First-principles data

With DFT (PBEsol), we obtain for MoCo$_{3}$Si$_{4}$ [R3] a volume of the unit cell (hexagonal axes, Z = 3) of 281.0 Å³ and a volume per atom of 11.71 Å³.
With DFT (r2SCAN), we obtain for Hf$_{7}$N$_{7}$Te$_{3}$ [P$\bar{3}$] a volume of the unit cell (Z = 2) of 568.1 Å³.
With PBE0, we obtain for CsPbLaF$_{6}$ [I4mm] a volume of the unit cell of 349.0 Å³, a number of formula units Z of 2 and a volume per atom of 19.39 Å³.
Calculations on GaSb (gallium(III) antimonide) with DFT (r2SCAN) yield a volume of the unit cell of 230.8 Å³, a number of formula units Z of 4 and a volume per atom of 28.85 Å³.
With DFT (r2SCAN), we obtain for Li2BaTe2 [P-3m1] a volume of the unit cell of 157.9 Å³ and a number of formula units Z of 1.
Calculations on In2Al3NAs4 [R3m] with PET-MAD-S 1.6 (machine-learned potential) yield a volume of the unit cell (hexagonal axes, Z = 3) of 668.4 Å³.
With DFT (PBEsol), we obtain for In$_{2}$YAl$_{2}$N$_{5}$ [I$\bar{4}$m2] a volume of the unit cell (20 atoms) of 274.4 Å³.
Calculations on MgCdSe$_{2}$ [R$\bar{3}$m] with PET-OMAD-S (machine-learned potential) yield a volume of the unit cell (hexagonal axes, 12 atoms) of 256.4 Å³.
Calculations on PbGe$_{5}$Te$_{6}$ [P3m1] with r2SCAN+rVV10 yield a volume of the unit cell (Z = 1) of 352.4 Å³.
With MS2, we obtain for CuBe$_{5}$ [F$\bar{4}$3m] a volume of the unit cell (Z = 4) of 201.4 Å³.
Calculations on TaV$_{4}$C$_{5}$ [I4/m] with DFT (r2SCAN) yield a volume of the unit cell (Z = 2) of 188.6 Å³ and a volume per atom of 9.430 Å³.
Calculations on h-terbium indate with r2SCANh yield a volume of the unit cell (Z = 6) of 420.6 Å³.